| Formula | Symmetry | Method | Remark | Result |
|---|---|---|---|---|
| MnMoP2 | P6_3/mmc | r2SCAN | - | net moment 0.00 μB per formula unit |
| Co6RhIr3Ru4 | Pm | PBEsol | another spin order may be lower | magnetic moment 10.25 μB per formula unit |
| ZrPtSe2S2 | P-3m1 | r2SCAN+rVV10 | - | net magnetic moment per formula unit 0.00 μB |
| OsMn3N | Pm-3m | r2SCAN | - | net moment per formula unit 0.00 μB |
| PtPdCo6 | Fm-3m | r2SCAN | - | net magnetic moment 12.65 μB/formula unit |
| Sn2InAgS4 | C2/m | r2SCAN+rVV10 | - | net moment 0.00 μB/formula unit |
| Ga4Fe8MnTi3 | P4mm | r2SCAN | the magnetic order is undecided | net magnetic moment per formula unit 5.10 μB |
| TiCo8 | I4/mmm | r2SCAN | doubtful | total magnetic moment per formula unit 12.45 μB |
| Lu2Hf3O9 | Cm | r2SCAN | - | magnetic moment 0.00 μB/formula unit |
| LiAl3Si6 | Cmmm | r2SCAN | - | total magnetic moment 0.00 μB/formula unit |
| NbRuO4 | C2/m | r2SCAN | the magnetic order is undecided | magnetic moment 1.00 μB per formula unit |
| BaPd5 | P6/mmm | r2SCAN | - | net moment 0.00 μB/formula unit |